GaAlAsSb (space group R3m, No. 160) | PBEsol | unit cell volume (hexagonal axes) 308.6 Å³ | number of formula units Z 3
ordered In₀.₈Al₀.₂Sb (space group Cm, No. 8) | LDA | unit cell volume (20 atoms) 657.0 Å³
Ni3AuSn3 (space group Cm) | PBEsol | unit cell volume 235.2 Å³ | number of atoms in the cell 14
VWRu2Ni4Si10 (space group C2) | MACE-MPA-0 (machine-learned potential) | unit cell volume (Z = 2) 513.9 Å³